First-principles data

Within PBE+D3(BJ), NbOI₂ (space group C2) is found to have a unit-cell volume of 425.5 Å³ and a number of atoms in the cell of 16.

CsPbBiF₆ (space group P3m1) was studied in r2SCAN, where its unit cell volume equals 173.3 Å³ and its number of formula units Z equals 1.

YH2Cl (space group R-3m) was studied in r2SCAN+rVV10, where its cell volume (hexagonal axes) equals 344.6 Å³ and its number of formula units Z equals 6.

ZrWSi (space group Fmmm) was studied in PBEsol, where its cell volume (24 atoms) equals 385.2 Å³.

Within non-SCC DFTB (tight binding), β-Si3N4 (space group P63/m) is found to have a cell volume (14 atoms) of 146.5 Å³ and a volume per atom of 10.46 Å³.

Within r2SCAN+rVV10, Cs₃Pb₂CeS₆ (space group C2/m) is found to have a conventional cell volume of 734.4 Å³, a number of atoms in the cell of 24 and a volume per atom of 30.60 Å³.

Within PET-OMat-S (machine-learned potential), Fe₁₁Ni (space group P6̄m2) is found to have a unit cell volume of 123.8 Å³ and a number of atoms in the cell of 12.

WSi₃C₄ (space group P3m1) was studied in PBEsol, where its cell volume V equals 87.62 Å³ and its number of formula units Z equals 1.

SrPtH₄ (space group Immm) was studied in PBEsol, where its unit cell volume (12 atoms) equals 142.1 Å³.

Within r2SCAN+rVV10, K₂MgSc₂S₅ (space group P3m1) is found to have a unit cell volume (10 atoms) of 227.0 Å³ and a volume per atom of 22.70 Å³.

Y₅Pt₃ (space group Pnma) was studied in r2SCAN, where its unit-cell volume equals 791.7 Å³, its number of formula units Z equals 4 and its volume per atom equals 24.74 Å³.

Fe5AgPt3Ni (space group Pmm2) was studied in PET-OMat-S (machine-learned potential), where its cell volume (Z = 1) equals 131.5 Å³ and its volume per atom equals 13.15 Å³.

(HF)₄(NO₂F) (space group P1) was studied in optB86b-vdW, where its conventional cell volume equals 138.8 Å³ and its number of atoms in the cell equals 12.

Ti₂CBi₂ (space group R3̄m) was studied in LDA, where its cell volume (hexagonal axes, Z = 3) equals 286.2 Å³.

Au₂Zn (space group Fd3̄m) was studied in LDA, where its conventional cell volume (24 atoms) equals 425.9 Å³.

Within LDA, Sr₂AgZn (space group Fm3̄m) is found to have a cell volume V of 427.5 Å³, a number of atoms in the cell of 16 and a volume per atom of 26.72 Å³.

Within r2SCAN+SOC, TiTaIr₂ (space group Pm) is found to have a unit cell volume of 62.82 Å³ and a number of atoms in the cell of 4.

LiBeAs (space group P4/nmm) was studied in PBE, where its cell volume V equals 87.09 Å³, its number of formula units Z equals 2 and its volume per atom equals 14.51 Å³.

Hg₂OF₂ (space group C2/m) was studied in r2SCAN, where its cell volume equals 317.2 Å³ and its number of atoms in the cell equals 20.

Within r2SCAN+U, Ac₆NiMn₅O₁₈ (space group P3̄) is found to have a cell volume V (30 atoms) of 373.8 Å³.

Within r2SCAN, V₂Mn₃ (space group I4/mmm) is found to have a volume of the conventional unit cell of 137.4 Å³ and a number of formula units Z of 2.

GaAlAs₂ (space group P2/m) was studied in GFN1-xTB (tight binding), where its cell volume (8 atoms) equals 195.5 Å³.

NaNi₂Ga (space group P6₃/mmc) was studied in SevenNet-l3i5 (machine-learned potential), where its unit cell volume equals 151.4 Å³, its number of formula units Z equals 2 and its volume per atom equals 18.93 Å³.

Within HSE06, Hf₄CN₃ (space group Amm2) is found to have a volume of the unit cell of 194.9 Å³, a number of formula units Z of 2 and a volume per atom of 12.18 Å³.

Cr₂V₂O₇ (space group P1̄) was studied in r2SCAN+U, where its unit cell volume (Z = 2) equals 218.9 Å³.

Within r2SCAN, FeCo6Ga3 (space group P21/m) is found to have a cell volume V (Z = 2) of 231.6 Å³ and a volume per atom of 11.58 Å³.

Within r2SCAN+rVV10, Rb₂TlPuCl₆ (space group P2₁/c) is found to have a unit cell volume of 661.6 Å³, a number of atoms in the cell of 20 and a volume per atom of 33.08 Å³.

MgZn₃Se₄ (space group P4̄3m) was studied in PBEsol, where its conventional cell volume equals 186.2 Å³, its number of atoms in the cell equals 8 and its volume per atom equals 23.27 Å³.

Within rigid-ion Morse (force field), MgZn₆O₇ (space group C2/m) is found to have a conventional cell volume (Z = 2) of 255.4 Å³ and a volume per atom of 9.120 Å³.

delafossite CuScO₂ (space group R3̄m) was studied in PBEsol, where its volume of the conventional unit cell (hexagonal axes) equals 150.3 Å³ and its number of atoms in the cell equals 12.

Within PBE, Mg₂Zn₂Sn₃GeO₁₂ (space group R3) is found to have a unit-cell volume (hexagonal axes, 60 atoms) of 684.0 Å³.

MgZn4S5 (space group Imm2) was studied in MACE-MPA-0 (machine-learned potential), where its volume of the conventional unit cell (20 atoms) equals 415.7 Å³.